{"formula": "FeRh3Zn2", "sg": "P4/mmm, No. 123", "xc": "r2SCAN meta-GGA", "width of the hyperbolic region [eV]": 0.00, "average interband contribution to Im(ε) in the 800–2500 nm range": 33}
{"formula": "Ta8Nb2Al", "sg": "P-1", "xc": "r2SCAN meta-GGA", "width of the hyperbolic region [eV]": 0.00, "average interband contribution to Im(ε) in the 800–2500 nm range": 56}
{"formula": "YGe2", "sg": "Cmmm", "xc": "r2SCAN meta-GGA", "width of the hyperbolic region [eV]": 0.00, "average interband contribution to Im(ε) in the 800–2500 nm range": 45}
{"formula": "CrPtB", "sg": "Cmcm, No. 63", "xc": "r2SCAN meta-GGA", "width of the hyperbolic region [eV]": 0.00, "average interband contribution to Im(ε) in the 800–2500 nm range": 60}